Calculated properties

Co7MnAu8O16 (space group C2/m); r²SCAN+U; unit cell volume (64 atoms): 714.2 Å³
KF (space group Fm-3m); MACE-MPA-0 (machine-learned potential); unit cell volume: 159.5 Å³; number of atoms in the cell: 8
zabuyelite (Li2CO3) (space group C2/c); rev-vdW-DF2; unit cell volume (24 atoms): 239.3 Å³; volume per atom: 9.972 Å³
CsRbLi2Mo2O8 (space group P3); DFT (PBEsol); unit cell volume (14 atoms): 259.3 Å³
CeMg2Hg (space group P4/nmm); DFT (r2SCAN); unit cell volume (Z = 2): 201.4 Å³; volume per atom: 25.18 Å³
YNi3Ge3 (space group P4/nmm); DFT (r2SCAN); unit cell volume (14 atoms): 209.0 Å³
Al3SbAs2 (space group I-4m2); PET-OMat-S (machine-learned potential); unit cell volume: 307.9 Å³; number of atoms in the cell: 12; volume per atom: 25.66 Å³
ScSiSe3 (space group R-3); r²SCAN+rVV10; unit cell volume (hexagonal axes, 30 atoms): 729.3 Å³
Y4SiSe3 (space group I4/mmm); DFT (PBEsol); unit cell volume (Z = 2): 373.3 Å³
KLaSn2O6 (space group I-42m); DFT (r2SCAN); unit cell volume (Z = 2): 265.7 Å³
ZrSnO4 (space group I-4m2); DFT (r2SCAN); unit cell volume (Z = 2): 169.5 Å³
In12IrV3O28 (space group Cm); DFT (r2SCAN); unit cell volume: 1060 Å³; number of formula units Z: 2
YGaCl4 (space group C2/m); DFT-LDA; unit cell volume (12 atoms): 311.8 Å³
GaVO4 (space group P212121); DFT (r2SCAN); unit cell volume: 406.1 Å³; number of atoms in the cell: 24
HgCdSe2 (space group Pmc21); PET-OMat-S (machine-learned potential); unit cell volume: 243.1 Å³; number of formula units Z: 2
ordered Ta0.2Nb0.8 (space group I4/m); DFT (PBEsol); unit cell volume (10 atoms): 175.3 Å³
In3AlNAs3 (space group P3m1); hybrid DFT (HSE06); unit cell volume (8 atoms): 188.3 Å³
GeSi2N4 (space group Imma); SevenNet-l3i5 (machine-learned potential); unit cell volume (28 atoms): 252.1 Å³
rock-salt GeSe (space group Fm-3m); DFT (PBE); unit cell volume (8 atoms): 181.5 Å³
ZrNb3N4 (space group Pm-3m); DFT (PBEsol); unit cell volume: 86.48 Å³; number of formula units Z: 1; volume per atom: 10.81 Å³
SnGe2C5 (space group R3m); DFT (PBEsol); unit cell volume (hexagonal axes): 278.1 Å³; number of atoms in the cell: 24; volume per atom: 11.59 Å³
LaAu3In4 (space group P4/mmm); DFT (r2SCAN); unit cell volume: 190.7 Å³; number of formula units Z: 1
ZnCdCo4O8 (space group F-43m); DFT (PBE); unit cell volume: 573.8 Å³; number of formula units Z: 4
PrAgBr4 (space group P3); r²SCAN+rVV10; unit cell volume (Z = 3): 482.2 Å³; volume per atom: 26.79 Å³